rhombohedral Ge4Te2SeS (R3m) was studied in PBE, where its unit cell volume (hexagonal axes) equals 606.0 Å³ and its number of formula units Z equals 3. TiC (P-6m2) was studied in MACE-MPA-0 (machine-learned potential), where its volume of the conventional unit cell equals 21.39 Å³ and its number of atoms in the cell equals 2. Cl3F (Cmc21) was studied in LDA, where its unit cell volume (Z = 4) equals 320.9 Å³. cubic ScZr3O (Pm-3m) was studied in LDA, where its unit cell volume (Z = 1) equals 88.44 Å³. rhombohedral In2S2Te (R3m) was studied in rev-vdW-DF2, where its unit-cell volume (hexagonal axes, Z = 3) equals 379.1 Å³. Within r2SCAN, orthorhombic InAl3P4 (Amm2) is found to have a unit cell volume of 346.9 Å³ and a number of formula units Z of 2. tetragonal Mg6Rh2Cu (P42/mnm) was studied in r2SCAN, where its unit-cell volume equals 301.5 Å³ and its number of formula units Z equals 2. Within PBE, monoclinic Al2PSb (C2) is found to have a volume of the unit cell (8 atoms) of 201.5 Å³. β-tin Si (I41/amd) was studied in PET-MAD-S 1.6 (machine-learned potential), where its unit cell volume (4 atoms) equals 60.94 Å³. tetragonal Ti2Si3C5 (I-4m2) was studied in MACE-MPA-0 (machine-learned potential), where its unit cell volume equals 231.6 Å³ and its number of atoms in the cell equals 20. Within r2SCAN, CrCm6Ge2S14 (P1) is found to have a unit cell volume (23 atoms) of 505.1 Å³. Within PET-OMat-S (machine-learned potential), orthorhombic Fe13In3 (Amm2) is found to have a unit cell volume of 427.6 Å³ and a number of formula units Z of 2. Within PBEsol, tetragonal Y6Pd4MgGa (I4/mmm) is found to have a volume of the unit cell of 523.3 Å³ and a number of atoms in the cell of 24. BaAuSn (Pnma) was studied in HSE06, where its unit cell volume equals 346.3 Å³ and its number of formula units Z equals 4. monoclinic W2SeTe3 (P21/m) was studied in optB88-vdW, where its unit cell volume equals 315.7 Å³, its number of formula units Z equals 2 and its volume per atom equals 26.31 Å³. Within r2SCAN+U, rhombohedral MgNiMn3O8 (R-3m) is found to have a volume of the conventional unit cell (hexagonal axes, Z = 3) of 419.2 Å³.